| crystal | symmetry | case | method | result |
|---|---|---|---|---|
| NiPdZn₂As₂ | P4̄m2 | -0.75% axial strain in the [100] direction | r2SCAN | density of states N(E) averaged over approximately E_F ± 0.2 eV 0.327 states/eV per atom |
| TaCo₄Al₃ | I4/mmm | - | r2SCAN | real part of the dielectric function at 633 nm 8.4; imaginary relative permittivity (2nk) at 633 nm 16 |